1. orthorhombic HfMnO8Sb2 in Cmmm, (010)-oriented surface, terminated by 2 O, with MnHfSb2O4 beneath: r2SCAN+U outer atoms move out from slab middle (O) 0.07 Å
2. rhombohedral titanium molybdenum carbide (TiMo2C2) in R-3m: GGA-PBEsol logarithmic mean energy of the phonons that couple 28.8 meV, London penetration depth without defects 42 nm, coherence length without defects 53 nm, spread of the superconducting gap over the Fermi surface 42 %, product of λ and the phonons' mean square energy 1241 meV²